Computed values

compound; symmetry; system; functional; tensile surface stress averaged over directions [N/m]
MgHfZn4; P6/mmm, #191; (10-10) face, terminated by 2 Zn over MgHf; r2SCAN meta-GGA; 1.6
Zr6C2O3N; C2/m; (131) surface, ending in Zr6C2O3N over Zr6C2O3N; r2SCAN meta-GGA; 3.5
Bi3GaO6; Cmc2_1, #36; (010) face, terminated by 2 O over O; r2SCAN meta-GGA; -0.1
Ho2Ni2Pb; Cmmm, #65; (001) face, terminated by a half layer of Ho over Ni2Pb; r2SCAN meta-GGA; 1.1
Tl3PO4; P6_3, #173; (13-40) face, terminated by a half layer of Tl2O2 over 2 Tl, PO, 2 O, a half layer of Tl2O2 and 2 Tl; r2SCAN meta-GGA; 0.2
MgCdTeSe; R3m, #160; (11-20) face, terminated by MgCdTeSe over MgCdTeSe; r²SCAN+rVV10; 0.3
larnite (Ca2SiO4); -; (001) face, terminated by CaO over O; r2SCAN meta-GGA; 0.4
Ga4GeSb2Te; I-42m; (001) surface, ending in half a plane of Sb over 2 Ga; r²SCAN+rVV10; 1.2
C4H8Cl2NpO3; C2/c, #15; (110) face, terminated by H (out of HC) over H, C, a half layer of H, a half layer of C, a half layer of H, C, O, C (out of HC) and O; r²SCAN+rVV10; 0.0
HoCuSi; P6_3/mmc, #194; (10-10) face, terminated by a half layer of Ho over CuSi; r2SCAN meta-GGA; -0.2
MnFeAl2; Pmmm; (001) surface, ending in half a plane of Mn over Al; r2SCAN meta-GGA; 1.9
BaGa2H2; P-3m1; (01-11) surface, ending in H over Ga; r2SCAN meta-GGA; 0.3
Ba2Si; Pnma, #62; (001) face, terminated by Ba over Si; r2SCAN meta-GGA; 0.2
trirutile Li2TiF6; -; (110) face, terminated by F over 2 F; r2SCAN meta-GGA; 0.4
CaAu2; Imma, #74; (101) face, terminated by Ca over 2 Au; r2SCAN meta-GGA; 0.5
HoCo2In; Pmma; (001) surface, ending in In over Ho; r2SCAN meta-GGA; 0.7